| crystal | theory | calculated band gap in mBJ [eV] | lab value |
|---|---|---|---|
| CdTe | mBJ | 1.77 | band gap 1.5 eV (zinc blende) |